According to PBEsol+DMFT at 600 K, VSnO4 (No. 109) (double counting: following, bands: pbesol, kelvin: 600) has a relative DMFT spectral weight of the magnetic ions at the poorer gap edge (taken as 0 for no gap or a gap set by a wide band) of 85 %.

At the r2SCAN level, CoRhIr2 (C2/m) shows a C11 of 576 GPa, a C12 of 135 GPa, a C13 of 173 GPa, a C22 of 600 GPa, a C23 of 188 GPa and a C33 of 535 GPa.

At the DD-PBE0 level, SrCsH2F (No. 123) shows a calculated smallest direct gap of 5.312 eV.

According to PBEsol, Nb2TaN5 (No. 36) has a formation energy per atom of -1.02 eV atom⁻¹.

According to r2SCAN with the gap of HSE06, with independent particles, Bi4O4TeCl2 (No. 139) (gap: HSE06, wavelength: 248, period: 100, width: 30, height: 150) has a 248 nm refractive index (RI) of the film of 2.52 and an imaginary part of the film's refractive index at 248 nm of 1.99.

According to r2SCAN, WNbTa4 (No. 123) has a rigidity modulus of 62.9 GPa, a modulus of elasticity of 172 GPa, a Poisson's ratio ν of 0.37, a ρ_calc of 15.7 g/cc, a K of 212 GPa and a universal anisotropy index A^U of 0.14.

According to r2SCAN, MgV2O6 (C2/m) (remark: doubtful: the cells may differ in a second way, such as a distortion that only some of them made, so their differences needn't come from the stated change) has a lattice thermal conductivity (κxx + κyy + κzz)/3 at 300 K of 3.869 W/m·K and a directionally averaged lattice thermal conductivity at 300 K without isotope scattering of 3.880 W/m·K.

According to r2SCAN, 6H-SiC(000-1) contacted by TaSn2 has an interface energy E_int of 1.50 J/m².

At the PBEsol+DMFT level, Mn2HfBa3O9 (No. 164) shows a largest long-lived d-shell local moment in the paramagnetic state of 2.979 μ_B and a largest equal-time local magnetic moment of any d shell of 3.181 μ_B.

At the r2SCAN level, 8H-ZnS shows a formation energy relative to the convex hull of 0.0 meV per atom, a cohesive energy of 3.19 eV atom⁻¹ and a ρ_calc of 4.13 g/cc. Measurements on ZnS (zinc blende, F-43m) find a cohesive energy of 609 kJ/mol. Measurements on ZnS (β, hexagonal 6mm, P63mc) find a density of 4.1 g/cm³ (single crystal).

According to r2SCAN, TiCuNaSe3 (No. 11) has a Cu–Se nearest-neighbor distance of 2.37 angstrom, a Ti–Se nearest-neighbor distance of 2.51 angstrom and a Na–Se nearest-neighbor distance of 2.98 angstrom.

At the r2SCAN shifted to the HSE06 gap level, MnCa3N3 (No. 176) shows a calculated absorption onset energy minus bandgap of 0.26 eV, a direct absorption onset at α = 10 μm⁻¹ of 2.06 eV, an α at 589 nm (direct transitions only) of 11 per μm and an ideal solar cell efficiency η (thickness L = 0.5 μm, direct absorption) of 21.6 %.